First-principles data

Task: estimate the r2SCANh result for triclinic Cu15ZnB16PSe31 (P1, No. 1).
Answer: volume of the conventional unit cell (Z = 1) 1078 Å³ and volume per atom 16.85 Å³

Task: estimate the DFT-LDA result for tetragonal Ba3Y (P4/mmm, No. 123).
Answer: unit-cell volume 182.8 Å³, number of atoms in the cell 4 and volume per atom 45.69 Å³

Task: estimate the GFN1-xTB (tight binding) result for Al4As3P (P-43m).
Answer: unit cell volume 172.4 Å³ and number of formula units Z 1

Task: estimate the DFT (PBE) result for orthorhombic TiHfS4 (F222, No. 22).
Answer: conventional cell volume (24 atoms) 534.9 Å³ and volume per atom 22.29 Å³

Task: estimate the HSE06 hybrid DFT result for tetragonal NaBGeO4 (I-4, No. 82).
Answer: volume of the unit cell (Z = 2) 160.6 Å³ and volume per atom 11.47 Å³

Task: estimate the r2SCAN meta-GGA result for tetragonal CdZn(SeCN)4 (I-4, No. 82).
Answer: unit-cell volume 617.4 Å³ and number of atoms in the cell 28

Task: estimate the r2SCAN meta-GGA result for orthorhombic Ba3SnGe3Se (Fmm2, No. 42).
Answer: unit-cell volume 2092 Å³ and number of atoms in the cell 64

Task: estimate the GAM result for zinc-blende BeTe.
Answer: unit cell volume (8 atoms) 188.8 Å³

Task: estimate the DFT (PBEsol) result for cubic Fr2KAlCl6 (Fm-3m, No. 225).
Answer: volume of the conventional unit cell 1193 Å³, number of formula units Z 4 and volume per atom 29.83 Å³

Task: estimate the rVV10 result for triclinic Rb2In2(Te4O10)(TeO3)2 (P-1, No. 2).
Answer: unit-cell volume (26 atoms) 460.2 Å³

Task: estimate the DFT (PBEsol) result for Ru4NiAl5 (C2/m).
Answer: cell volume V 258.0 Å³ and number of atoms in the cell 20

Q: What does DFT (PBEsol) give for trigonal HfCrN2 (P-3m1, No. 164)?
A: The unit cell volume is 41.27 Å³ and the number of formula units Z is 1.

Q: What does EAM (force field) give for hcp Co (P63/mmc)?
A: The volume of the unit cell (2 atoms) is 22.28 Å³ and the volume per atom is 11.14 Å³.

Q: What does SevenNet-0 (machine-learned potential) give for BaNbMnAs2 (I-4m2)?
A: The cell volume V is 229.0 Å³ and the number of atoms in the cell is 10.

Task: estimate the r2SCAN meta-GGA result for PbCdSn2Te4 (Pmmm).
Answer: cell volume 254.6 Å³ and number of atoms in the cell 8

Q: What does DFT (PBEsol) give for tetragonal BaFe4As4 (P4/mmm, No. 123)?
A: The unit cell volume is 165.8 Å³ and the number of formula units Z is 1.